DFT results

According to SevenNet-0 (machine-learned potential), Sn2NiCo in Pmma, no. 51 has a volume of the unit cell (8 atoms) of 138.8 Å³.